- SiC<sub>2</sub>N<sub>4</sub> (space group Pn-3m): vdW-DF3-opt2 unit cell volume 298.4 Å³, number of atoms in the cell 14, volume per atom 21.31 Å³
- TiNb<sub>2</sub>AlC<sub>2</sub> (space group P3m1): PET-OMat-S (machine-learned potential) unit cell volume (12 atoms) 160.7 Å³
- TaMnNi<sub>2</sub> (space group P4/mmm): r²SCAN unit cell volume (4 atoms) 49.96 Å³
- CdSbAs (space group Pna2<sub>1</sub>): r²SCAN unit cell volume (Z = 4) 377.2 Å³
- ThS<sub>2</sub>Cl<sub>2</sub> (space group C2/m): r2SCAN+rVV10 unit cell volume 561.0 Å³, number of formula units Z 4
- δ-GaSe (space group P63mc): r2SCAN+rVV10 unit cell volume (Z = 8) 393.0 Å³
- ZrTi2O6 (space group C222): GGA-PBEsol unit cell volume 385.0 Å³, number of formula units Z 2
- ordered Zr<sub>0.25</sub>Ti<sub>0.75</sub>Si (space group Pmmm): WC unit cell volume 121.3 Å³, number of atoms in the cell 8
- Cs7AsTe2 (space group P2/m): r2SCAN+rVV10 unit cell volume (Z = 2) 1020 Å³, volume per atom 51.00 Å³
- LuSeO3F (space group P21/m): r²SCAN unit cell volume (Z = 2) 191.6 Å³, volume per atom 15.96 Å³
- cubic perovskite cesium triiodogermanate: r²SCAN unit cell volume 208.3 Å³, number of atoms in the cell 5
- MgS<sub>2</sub> (space group Pa-3): r²SCAN unit cell volume (Z = 4) 226.8 Å³
- ScIr<sub>4</sub>InAs (space group P4/mmm): r²SCAN unit cell volume (Z = 1) 114.1 Å³, volume per atom 16.30 Å³
- PbFCl-type strontium chloride fluoride: r2SCAN+rVV10 unit cell volume 116.6 Å³, number of formula units Z 2
- CoGa (space group C2/m): r²SCAN unit cell volume 191.2 Å³, number of formula units Z 8
- L12 YPd<sub>3</sub>: GGA-PBEsol unit cell volume 66.80 Å³, number of formula units Z 1
- RbPtUTe<sub>3</sub> (space group Cmcm): r2SCAN+rVV10 unit cell volume 767.0 Å³, number of formula units Z 4
- CuAl<sub>2</sub>PSe<sub>2</sub> (space group F222): PET-OMat-S (machine-learned potential) unit cell volume (24 atoms) 520.1 Å³
- In<sub>2</sub>GaP<sub>2</sub>As (space group Imm2): PBEsol+D3 unit cell volume 288.6 Å³, number of atoms in the cell 12
- LuNi<sub>2</sub>In<sub>7</sub> (space group I4/mmm): r²SCAN unit cell volume (20 atoms) 420.8 Å³
- GdBe<sub>2</sub>Ge<sub>2</sub> (space group I4/mmm): r²SCAN unit cell volume 158.8 Å³, number of formula units Z 2
- ordered Zn<sub>0.5</sub>Hg<sub>0.5</sub>Te (space group P-4m2): GGA-PBEsol unit cell volume (4 atoms) 123.7 Å³
- Zr2Nb2Cu (space group I4/mmm): GGA-PBEsol unit cell volume (10 atoms) 181.1 Å³
- Ag<sub>2</sub>MgSiO<sub>4</sub> (space group I-4): SCAN unit cell volume (Z = 2) 205.6 Å³